Task: estimate the r²SCAN result for MgI2 (magnesium diiodide) (space group P4_2/mnm).
Answer: conventional cell volume (Z = 2) 212.2 Å³

Task: estimate the r²SCAN result for BaZnF4 (barium zinc fluoride) (space group I4_1/a).
Answer: conventional cell volume (Z = 4) 398.9 Å³ and volume per atom 16.62 Å³